DFT results

Q: What does MS-B86bl give for Al3 Nb2 Ni1 in R3̄m, no. 166?
A: The volume of the conventional unit cell (hexagonal axes, 18 atoms) is 267.9 Å³.

Q: What does DFT-PBEsol give for Cd1 Se2 Te3 Zn4 in R3m, no. 160?
A: The volume of the unit cell (hexagonal axes) is 803.0 Å³, the number of formula units Z is 3 and the volume per atom is 26.77 Å³.

Task: estimate the DFT (r2SCAN) result for Ga1 Hf6 N1 Sc1 in P3m1, no. 156.
Answer: cell volume 174.7 Å³ and number of atoms in the cell 9

Q: What does SevenNet-l3i5 (machine-learned potential) give for ordered Cd₀.₅Zn₀.₅S in P3m1, no. 156?
A: The volume of the unit cell is 92.58 Å³ and the number of atoms in the cell is 4.

Task: estimate the DFT-PBEsol result for Be1 Cd1 S1 Se1 in P3m1, no. 156.
Answer: volume of the conventional unit cell (Z = 1) 82.19 Å³

Task: estimate the TM result for Ge1 Te1 Y1 in P4/nmm, no. 129.
Answer: cell volume V 146.7 Å³, number of atoms in the cell 6 and volume per atom 24.45 Å³

Q: What does PET-OMAD-S (machine-learned potential) give for ScInN2 in P4/nmm?
A: The unit-cell volume (8 atoms) is 94.98 Å³ and the volume per atom is 11.87 Å³.

Task: estimate the DFT-PBEsol result for Mg4SnSe5 in R-3m.
Answer: volume of the conventional unit cell (hexagonal axes, Z = 3) 646.7 Å³

Q: What does SevenNet-0 (machine-learned potential) give for C1 Nb1 Si1 in P4/nmm, no. 129?
A: The cell volume V is 73.53 Å³ and the number of formula units Z is 2.

Task: estimate the r2SCAN+D3(BJ) result for 3R-MoSSe.
Answer: unit-cell volume (hexagonal axes) 171.8 Å³ and number of formula units Z 3

Task: estimate the DFT-PBEsol result for Pb1 Sr1 in Cmcm, no. 63.
Answer: unit-cell volume (Z = 4) 283.3 Å³ and volume per atom 35.41 Å³

Task: estimate the r2SCANh result for CuZnGeO4 in P4122.
Answer: conventional cell volume 287.0 Å³ and number of formula units Z 4

Task: estimate the r2SCAN+rVV10 result for Co1 Nb2 Zn1 in P4/mmm, no. 123.
Answer: cell volume (Z = 1) 58.90 Å³ and volume per atom 14.72 Å³

Task: estimate the MACE-MPA-0 (machine-learned potential) result for Cr1 Se4 V1 in Imma, no. 74.
Answer: conventional cell volume (24 atoms) 510.5 Å³ and volume per atom 21.27 Å³

Q: What does MS0 give for Cu1 Rh3 in P4/mmm, no. 123?
A: The cell volume V (4 atoms) is 52.11 Å³ and the volume per atom is 13.03 Å³.

Task: estimate the MACE-MPA-0 (machine-learned potential) result for metallic lead in Pm3̄n, no. 223.
Answer: unit-cell volume (8 atoms) 259.7 Å³

Task: estimate the SOGGA result for Ge1 K2 Mo1 N4 in I4̄, no. 82.
Answer: unit cell volume (Z = 2) 262.1 Å³

Q: What does DFT-PBEsol give for Co2 Mn1 Ni4 in Cm, no. 8?
A: The unit cell volume (14 atoms) is 145.0 Å³.

Q: What does DFT (r2SCAN) give for Dy8CoGa3 in P63mc?
A: The unit cell volume is 591.8 Å³, the number of atoms in the cell is 24 and the volume per atom is 24.66 Å³.

Task: estimate the GFN1-xTB (tight binding) result for B2NAs in P3m1.
Answer: volume of the unit cell (Z = 3) 139.9 Å³

Q: What does DFT-PBEsol give for Ag2 As1 Ba2 P1 in P6̄m2, no. 187?
A: The conventional cell volume is 155.3 Å³ and the number of formula units Z is 1.

Q: What does DFT (r2SCAN) give for K2Ti5Te8 in P2/m?
A: The cell volume is 416.8 Å³, the number of atoms in the cell is 15 and the volume per atom is 27.79 Å³.

Q: What does DFT (r2SCAN) give for A15 tantalum metal?
A: The cell volume V is 148.5 Å³, the number of atoms in the cell is 8 and the volume per atom is 18.56 Å³.

Q: What does MACE-MPA-0 (machine-learned potential) give for rock-salt lead(II) telluride?
A: The unit cell volume is 283.0 Å³ and the number of atoms in the cell is 8.

Q: What does SevenNet-l3i5 (machine-learned potential) give for B2 N1 Sb1 in P3m1, no. 156 (remark: doubtful: it relaxed to a cell whose proportions differ from the given one's by over 8%)?
A: The unit cell volume (Z = 1) is 47.62 Å³.

Task: estimate the r2SCAN+rVV10 result for C16 F9 Sb3 in P3, no. 143.
Answer: volume of the unit cell (28 atoms) 374.1 Å³ and volume per atom 13.36 Å³

Task: estimate the r2SCAN-L result for SnPtO4 in P2/m.
Answer: unit cell volume 70.06 Å³ and number of atoms in the cell 6

Task: estimate the PET-MAD-S 1.6 (machine-learned potential) result for magnesium silicon nitride in P3m1, no. 156.
Answer: unit-cell volume (Z = 1) 43.22 Å³ and volume per atom 10.81 Å³

Task: estimate the vdW-DF result for lutetium(III) telluride in P2₁/m, no. 11.
Answer: cell volume V 358.5 Å³ and number of formula units Z 2

Q: What does MACE-MPA-0 (machine-learned potential) give for Ba1 O2 S1 Ti1 in P4/mmm, no. 123?
A: The unit-cell volume (5 atoms) is 82.03 Å³.

Q: What does DFT-PBEsol give for Br1 Cl1 In2 O8 Sb4 in I4/mmm, no. 139?
A: The unit cell volume is 484.6 Å³ and the number of atoms in the cell is 32.

Q: What does DFT (r2SCAN) give for Cs2BaHgSiTe5 in Pnma?
A: The unit cell volume (40 atoms) is 1645 Å³ and the volume per atom is 41.13 Å³.